First-principles data

| Crystal | Space group | Functional | Result |
|---|---|---|---|
| Sc$_2$AlC$_2$ | I4/mmm | r²SCAN | volume of the unit cell (Z = 2) 137.6 Å³ |
| BaCa4Cd | P4/mmm | SOGGA | volume of the unit cell (Z = 1) 231.7 Å³ |